First-principles data

crystal  space group  case  theory  result
Mg2InSbN4  Pmn21  Zn on In's site, in equilibrium with the phases into which the crystal would decompose  r2SCAN with HSE06 band edges  E_form at the VBM (q = +2) 1.44 eV; E_form at the VBM (q = +1) 2.08 eV; E_form at the VBM (q = 0) 1.83 eV; E_form at the VBM (q = -1) 2.62 eV
NiPSe  Pbcn  -  DFT-HSE06  theoretical min. direct gap 1.60 eV
orthorhombic ScTi2In  Cmcm  -  DFT-r2SCAN  electric field gradient (EFG) Vzz at scandium nuclei -0.92 ×10²¹ V/m²; scandium electric field gradient (EFG) asymmetry parameter 0.47; Sc quadrupolar coupling constant CQ (absolute value) 4.88 MHz; highest NQR transition frequency for Sc 1.02 MHz; electric field gradient (EFG) Vzz at titanium nuclei 0.87 ×10²¹ V/m²; titanium electric field gradient (EFG) asymmetry parameter 0.57
rhombohedral Pb2LaTaO6  R-3  -  DFT-PBEsol  mean atomic volume 15.3 Å^3/atom